Computed values

Formula, Symmetry, Case, Theory, Relaxation energy (hole capture at charge 0) [eV], Mean phonon energy (hole capture at charge 0) [meV], Lower bound on the Huang Rhys factor (hole capture at charge 0), Classical barrier to nonradiative capture (hole capture at charge 0) [eV], Emission peak if radiative (hole capture at charge 0) [eV]
Sr2CrN3, No. 2, "N vacancy, Wyckoff site 2i, x = 0.4, y = 0.84, z = 0.91", r2SCAN with HSE06 band edges, 0.39, 71, 5.5, 0.49, 0.87